First-principles data

crystal; space group; method; remark; result; measured
EuZn2P2; P-3m1; vdW-DF-cx; -; "v_L 4.69 km s⁻¹; transverse sound velocity 2.69 km s⁻¹; Debye temperature 330 K"; -
amorphous B50Y32Al18 oxynitride with 20% N; -; r²SCAN+rVV10; a learned potential made the glass; "v_L 6.09 km s⁻¹; transverse sound velocity 3.12 km s⁻¹"; -
melt-quenched amorphous silicon boron phosphorus oxide (B/(Si+B+P) = 0.28, P/(Si+B+P) = 0.05); -; r²SCAN+rVV10; a learned potential made the glass; "v_L 5.11 km s⁻¹; transverse sound velocity 3.03 km s⁻¹"; -
KTaO3; Pm-3m; SCAN; -; "v_L 7.49 km s⁻¹; transverse sound velocity 4.40 km s⁻¹; Debye temperature 620 K"; Debye temperature 594 K (cubic perovskite, from elastic constants, low-temperature limit)